Calculated properties

When Fm-3m Rh(100) on P4/nmm WO3(001) is calculated with r²SCAN+rVV10 with HSE06 band edges (remark: this method failed a lab check: a barrier's change between two metals on one substrate), the Schottky barrier to the conduction band is -0.438 eV and the Schottky barrier to the valence band is 2.10 eV.
We ran r²SCAN with HSE06 band edges on the CoSi/CdS(0001) interface (remark: this method failed a lab check: a barrier's change between two contacts on one III–V crystal; this method failed a lab check: a barrier's change between two nitrides or other such compounds on Si or Ge) and found that its Schottky barrier to the conduction band is 0.189 eV and its Schottky barrier to the valence band is 1.97 eV.
When I4/mmm MoSi2(001) on P63/mmc InGaO3(10-12) is calculated with r²SCAN+rVV10 with HSE06 band edges (remark: this method failed a lab check: a barrier's change between two metals on one substrate), the Schottky barrier to the conduction band is -0.10 eV and the Schottky barrier to the valence band is 3.39 eV.
We ran r²SCAN+rVV10 with HSE06 band edges on Pt(111) on NaCl(001) (rock salt structure) and found that its Schottky barrier to the conduction band is 3.73 eV.
When R-3m HgIn(01-12) on Fd-3m Si(100) is calculated with r²SCAN+rVV10 with HSE06 band edges (remark: this method failed a lab check: a barrier's change between two metals on one substrate), the Schottky barrier to the conduction band is 0.558 eV and the Schottky barrier to the valence band is 0.558 eV.
When 1L-SnS2/Ta(100) is calculated with r²SCAN+rVV10 with HSE06 band edges (remark: the sheet didn't stay whole; this method failed a lab check: a barrier's change between two contacts, against spectra), the Schottky barrier to the conduction band is 0.686 eV and the Schottky barrier to the valence band is 1.778 eV.
We ran r²SCAN+rVV10 with HSE06 band edges on WC(10-10) (P-6m2)/AgGaSe2(110) (I-42d) (remark: this method failed a lab check: a barrier's change between two metals on one substrate) and found that its Schottky barrier to the conduction band is 0.03 eV and its Schottky barrier to the valence band is 1.36 eV.
We ran r²SCAN+rVV10 with HSE06 band edges on TiN(100) (Fm-3m)/BaSnO3(100) (Pm-3m) (remark: this method failed a lab check: a barrier's change between two metals on one substrate) and found that its Schottky barrier to the conduction band is -1.22 eV and its Schottky barrier to the valence band is 3.80 eV.
When the HfPd3/AlGaN2(0001) interface is calculated with r²SCAN with HSE06 band edges (remark: this method failed its lab check), the Schottky barrier to the conduction band is 1.96 eV and the Schottky barrier to the valence band is 2.22 eV.
When Im-3m Mo(100) on Fm-3m CaO(100) is calculated with r²SCAN+rVV10 with HSE06 band edges (remark: this method failed a lab check: a barrier's change between two metals on one substrate), the Schottky barrier to the conduction band is 1.24 eV and the Schottky barrier to the valence band is 4.07 eV.
When the Hf2Ga/SiGe(100) interface is calculated with r²SCAN with HSE06 band edges (remark: this method failed its lab check), the Schottky barrier to the conduction band is 0.54 eV and the Schottky barrier to the valence band is 0.49 eV.
We ran r²SCAN+rVV10 with HSE06 band edges on Cu3Sn(001) (Pmmn)/ThOTe(001) (P4/nmm) (remark: this method failed a lab check: a barrier's change between two metals on one substrate) and found that its Schottky barrier to the conduction band is -0.05 eV and its Schottky barrier to the valence band is 0.59 eV.
We ran r²SCAN+rVV10 with HSE06 band edges on RhTe(10-10) (P6_3/mmc)/PdS2(001) (Pbca) (remark: this method failed a lab check: a barrier's change between two metals on one substrate) and found that its Schottky barrier to the conduction band is 0.38 eV and its Schottky barrier to the valence band is 0.53 eV.
When TiRu(110) (Pm-3m)/LaAlO3(11-20) (R-3c) is calculated with r²SCAN+rVV10 with HSE06 band edges (remark: this method failed a lab check: a barrier's change between two metals on one substrate), the Schottky barrier to the conduction band is 1.09 eV and the Schottky barrier to the valence band is 4.15 eV.
Experiment gives Bi on GaAs a Schottky barrier for electrons of 0.89 eV (300 K) and a Schottky barrier for holes of 0.61 eV (p-type, I-V). When Bi(0001) (R-3m)/GaAs(110) (F-43m) is calculated with r²SCAN+rVV10 with HSE06 band edges (remark: this method failed a lab check: a barrier's change between two metals on one substrate), the Schottky barrier to the conduction band is 0.76 eV and the Schottky barrier to the valence band is 0.54 eV.
When ScCo on 6H-SiC(000-1) is calculated with r²SCAN with HSE06 band edges (remark: this method failed its lab check), the Schottky barrier to the conduction band is 1.76 eV and the Schottky barrier to the valence band is 1.15 eV.
When Ag(111) (Fm-3m)/CaGeN2(101) (I-42d) is calculated with r²SCAN+rVV10 with HSE06 band edges (remark: this method failed a lab check: a barrier's change between two metals on one substrate), the Schottky barrier to the conduction band is 2.78 eV and the Schottky barrier to the valence band is 1.23 eV.
We ran r²SCAN+rVV10 with HSE06 band edges on MgO(001) with a Cu(001) overlayer and found that its Schottky barrier to the conduction band is 3.59 eV.
When LaOBr(001) with a Pb(111) overlayer is calculated with r²SCAN+rVV10 with HSE06 band edges, the Schottky barrier to the conduction band is 1.27 eV.
We ran r²SCAN+rVV10 with HSE06 band edges on Fm-3m Rh(100) on P63/mmc InGaO3(11-20) (remark: this method failed a lab check: a barrier's change between two metals on one substrate) and found that its Schottky barrier to the conduction band is 0.19 eV and its Schottky barrier to the valence band is 3.11 eV.
When the ZrNi2Si2/GaN(000-1) interface is calculated with r²SCAN with HSE06 band edges (remark: this method failed its lab check), the Schottky barrier to the conduction band is 0.35 eV and the Schottky barrier to the valence band is 2.80 eV.
We ran r²SCAN+rVV10 with HSE06 band edges on TiN(001) on MgAl2O4(001) (spinel structure) and found that its Schottky barrier to the conduction band is 2.07 eV.
We ran r²SCAN+rVV10 with HSE06 band edges on R-3m Bi(0001) on P21/c Ba2Bi2O5(10-1) (remark: this method failed a lab check: a barrier's change between two metals on one substrate) and found that its Schottky barrier to the conduction band is 1.17 eV and its Schottky barrier to the valence band is 1.56 eV.
When the a-Al0.6Hf0.4O1.03N0.44–4H-SiC interface is calculated with r²SCAN with hybrid band edges (remark: a learned potential made the glass; this method failed a lab check: barrier for electrons), the conduction band offset (barrier for electrons) is 0.636 eV.